When Y₂CoAs (space group Amm2) is calculated with r²SCAN, the As quadrupolar coupling magnitude is 44.6 MHz and the highest As NQR frequency is 22.5 MHz. We ran r²SCAN on Sm₂Ta₂O₇Cl₂ (space group C2/m) and found that its Cl quadrupolar coupling magnitude is 7.02 MHz and its highest Cl NQR frequency is 3.99 MHz. When MgHfZnIn (space group Pmmm) is calculated with r²SCAN, the Hf quadrupolar coupling magnitude is 328 MHz, the highest Hf NQR frequency is 64.3 MHz, the principal EFG component V_zz at the Zn site is 5.27 ×10²¹ V/m², the quadrupole asymmetry parameter for zinc is 0.64, the Zn quadrupolar coupling magnitude is 15.5 MHz and the highest Zn NQR frequency is 4.36 MHz. When LaPdCuGa (space group R3m) is calculated with r²SCAN, the Pd quadrupolar coupling magnitude is 195 MHz, the highest Pd NQR frequency is 58.6 MHz, the principal EFG component V_zz at the Cu site is 6.73 ×10²¹ V/m², the quadrupole asymmetry parameter for copper is 0.00, the Cu quadrupolar coupling magnitude is 35.8 MHz and the highest Cu NQR frequency is 17.9 MHz. When La₂Pd₃InAl₄ (space group P-4m2) is calculated with r²SCAN, the In quadrupolar coupling magnitude is 192 MHz and the highest In NQR frequency is 32.1 MHz. When Ca₂LaZn₉ (space group R-3m) is calculated with r²SCAN, the La quadrupolar coupling magnitude is 30.3 MHz and the highest La NQR frequency is 6.49 MHz. When GdZnSbO (space group P4/nmm) is calculated with r²SCAN, the Zn quadrupolar coupling magnitude is 2.51 MHz, the highest Zn NQR frequency is 0.752 MHz, the principal EFG component V_zz at the Sb site is 6.66 ×10²¹ V/m², the quadrupole asymmetry parameter for antimony is 0.00, the Sb quadrupolar coupling magnitude is 87.4 MHz and the highest Sb NQR frequency is 26.2 MHz. We ran r2SCAN+U on Bi₂NiGeO₆ (space group R3) and found that its Ge quadrupolar coupling magnitude is 6.62 MHz and its highest Ge NQR frequency is 1.10 MHz.